DFT results

1. cubic YbPdBi in #216: r²SCAN+rVV10 maximum local spin magnetic moment μ_spin within a sphere 0.44 μ_B
2. orthorhombic perovskite strontium hafnium oxide in #62, V_Sr center: r²SCAN with HSE06 band edges E_ZPL (electron capture, initial charge -1) 4.77 eV, Franck–Condon shift for electron capture at charge -1 1.28 eV, mean phonon energy of the q → q − 1 electron-capture transition with q = -1 49 meV, lower bound on the electron–phonon coupling strength (Huang–Rhys S) for electron capture at defect charge -1 26.3, classical electron capture barrier ΔEb (initial charge -1) 2.38 eV, emission maximum assuming radiative electron capture by a center of charge -1 3.49 eV
3. triclinic Mg2InWO6 in #1: r²SCAN+U stiffness matrix element C24 -6.1 GPa, stiffness matrix element C25 -1.8 GPa, stiffness matrix element C26 -3.0 GPa, stiffness matrix element C34 0.4 GPa, stiffness matrix element C35 -1.7 GPa, stiffness matrix element C36 0.8 GPa
4. hexagonal V2FePt6 in #189, neutral vanadium on the Pt site (12-fold site), 27-atom host supercell: DFT (PBEsol) (remark: not the ground state; doubtful) mean radial shift ⟨Δr⟩ of the defect's first neighbours (negative if inward) -0.029 Å, max. displacement of host atoms 0.083 Å
5. PrCuPb in P63/mmc: HSE06 hybrid DFT intrinsic conductivity per unit relaxation time (σ/τ) at T = 300 K 160 ×10¹⁸ per Ω m s, intrinsic conductivity per unit relaxation time (σ/τ) at T = 600 K 160 ×10¹⁸ per Ω m s, intrinsic conductivity per unit relaxation time (σ/τ) at T = 900 K 160 ×10¹⁸ per Ω m s
6. cubic Al(100) on orthorhombic SrHfO3(001), coincidence cell 4: r²SCAN+rVV10 with HSE06 band edges (remark: this method failed a lab check: a barrier's change between two metals on one substrate) barrier height ΦBn 0.922 eV, barrier height ΦBp 4.82 eV
7. triclinic SrCo2SbF8 in #2: r²SCAN+U (remark: has imaginary modes) lowest phonon frequency ω_min (imaginary shown as negative) -218 cm-1
8. F-43m GaP(110) on F-43m CuCl(110): r²SCAN+rVV10 with HSE06 band edges (remark: not checked against measurements) Ev(GaP) - Ev(CuCl) 0.24 eV, Ec(GaP) - Ec(CuCl) 0.09 eV